First-principles data

Sr2Ge2Bi (P4/mbm, tetragonal)
functional: r2SCAN+rVV10
bulk modulus B: 47 GPa

YPd3Ag2 (Cmmm, orthorhombic)
functional: DFT-r2SCAN
Y 4d contribution to N(EF) in states per eV per Y atom: 0.36
Pd 4d contribution to N(EF) in states per eV per Pd atom: 0.13
Ag 4d contribution to N(EF) in states per eV per Ag atom: 0.042